## LiScC [F-43m]
r²SCAN shifted to the HSE06 gap results
refractive index at long wavelengths: 3.03
electronic permittivity: 9.15
refractive index at 589 nm: 3.58
onset of direct absorption at 1 per μm: 1.71 eV
theoretical onset above band gap: 0.00 eV
onset of direct absorption at 10 per μm: 1.88 eV